DFT results

CuZn2GaTe4 [I-42m]; DD-RSH-CAM with spin-orbit coupling; computed excess of the least direct gap over the band gap by DD-RSH-CAM: 0.06 eV